Computed values

When intermetallic Cu3Sn4 (space group P-3, no. 147) is calculated with the learned potential PET-MAD, at its own relaxed structure and not DFT's, the MLIP-relaxed volume is 24.48 Å³ per atom, the formation energy ΔE_f with structures relaxed and evaluated by a machine-learned interatomic potential is 0.088 eV atom⁻¹ and the ΔE_MLIP vs. competing phases (all phases MLIP-relaxed) is 88 meV/atom.